DFT results

crystal; space group; system; method; result
TaIn₂BiO₈; Cmmm; temp. 300 K; r2SCAN; "force from third-order IFCs as % of that from second-order IFCs at classical thermal displacements 15; percent of heat-carrying phonon scattering due to four-phonon processes 12; 100 × κC/(κP + κC) 4"
SnMgCa; P4/nmm; temp. 300 K; r2SCAN; "force from third-order IFCs as % of that from second-order IFCs at classical thermal displacements 18; percent of heat-carrying phonon scattering due to four-phonon processes 7; 100 × κC/(κP + κC) 2"
In7AlSb8; F-43m; at 600 K; r2SCAN+rVV10; "force from third-order IFCs as % of that from second-order IFCs at classical thermal displacements 26; percent of heat-carrying phonon scattering due to four-phonon processes 31"
SrCuSbOSe2; P21/m; at 300 K; r2SCAN; "force from third-order IFCs as % of that from second-order IFCs at classical thermal displacements 22; percent of heat-carrying phonon scattering due to four-phonon processes 16; 100 × κC/(κP + κC) 21"